CaAs (P-62m, No. 189), P at the As position, 2e position (0, 0, 0.29), grown under conditions most conducive to this defect; r2SCAN+rVV10 with HSE06 band edges; defect formation energy at the valence band maximum (q = 0): 0.11 eV; defect formation energy at the valence band maximum (q = -1): 0.57 eV; defect formation energy at the valence band maximum (q = -2): 1.00 eV; defect formation energy at the valence band maximum (q = -3): 1.52 eV; defect formation energy at the valence band maximum (q = -4): 2.10 eV
YbMg2Sb2 (P-3m1, No. 164), free holes; HSE06 + spin-orbit coupling; Seebeck coefficient S at T = 300 K and doping concentration 1e+18 cm⁻³: 320 μV K⁻¹; Seebeck coefficient S at T = 300 K and doping concentration 1e+19 cm⁻³: 151 μV K⁻¹; Seebeck coefficient S at T = 300 K and doping concentration 1e+20 cm⁻³: 64 μV K⁻¹; Seebeck coefficient S at T = 300 K and doping concentration 1e+21 cm⁻³: 37 μV K⁻¹
Sr3ZnCoO6 (C2/c), (001) surface, ending in O over SrZn, from the bulk band edges; HSE06 hybrid DFT; surface electron affinity χ: 2.4 eV
W3CoB3 (Cmcm, No. 63); r2SCAN meta-GGA; bulk resistivity times mean free path along the axis where the product is largest: 25.5 ×10⁻¹⁶ Ω m²